Ba3SiSe3SO in Cm by WC (remark: doubtful: it includes the strain energy of another functional's geometry) → energy of mixing from Ba3SiS4O and Ba3SiSe4O in the R3m structure -3.040 meV/atom